[DFT-r2SCAN] orthorhombic Br3 Cl1 Cs2 Pd1 (Amm2, no. 38): conventional cell volume (14 atoms) = 579.5 Å³
[DFT-PBEsol] tetragonal Br5 Cl1 Na2 Ru1 (I4mm, no. 107): conventional cell volume (18 atoms) = 510.4 Å³, volume per atom = 28.35 Å³
[DFT-r2SCAN] trigonal F6 Ge1 Li2 (P321, no. 150): conventional cell volume = 277.0 Å³, number of formula units Z = 3
[rev-vdW-DF2] orthorhombic As1 Ni5 Te2 (Fmmm, no. 69): conventional cell volume (32 atoms) = 517.0 Å³, volume per atom = 16.16 Å³
[DFT-r2SCAN] orthorhombic Li1 Lu1 O2 (Pnma, no. 62): conventional cell volume = 188.5 Å³, number of formula units Z = 4
[r2SCAN+rVV10] hexagonal K1 La2 Te3 (P63/mmc, no. 194): conventional cell volume (Z = 2) = 440.8 Å³, volume per atom = 36.73 Å³
[DFT-r2SCAN] IrPt3 (Pm-3m): conventional cell volume = 60.27 Å³, number of atoms in the cell = 4
[HSE06+D3] tetragonal Cd2 O1 Te1 (I-42d, no. 122): conventional cell volume = 366.1 Å³, number of formula units Z = 4
[AM05] PbHg4Te5 (I-4m2): conventional cell volume = 727.1 Å³, number of formula units Z = 2
[PET-OMat-S (machine-learned potential)] hexagonal ordered Hf0.5Zr0.5 (P-6m2, no. 187): conventional cell volume = 45.80 Å³, number of atoms in the cell = 2
[DFT-PBEsol] rhombohedral C2 N2 Nb1 Ti3 (R-3m, no. 166): conventional cell volume (hexagonal axes, Z = 3) = 237.7 Å³
[MACE-MPA-0 (machine-learned potential)] CdZnGe2O6 (R3): conventional cell volume (hexagonal axes, 30 atoms) = 352.4 Å³, volume per atom = 11.75 Å³
[r2SCAN+rVV10] hexagonal Se2 Sn3 Te4 (P-6m2, no. 187): conventional cell volume (Z = 1) = 271.1 Å³, volume per atom = 30.12 Å³
[r2SCAN+rVV10] rhombohedral As4 Cd1 Th5 (R3m, no. 160): conventional cell volume (hexagonal axes, 30 atoms) = 838.8 Å³
[DFT-r2SCAN] tetragonal In1 Ni1 Pt2 (P4/mmm, no. 123): conventional cell volume = 60.68 Å³, number of formula units Z = 1
[DFT-r2SCAN] Cs2AuPS4 (Pbcm): conventional cell volume (32 atoms) = 1017 Å³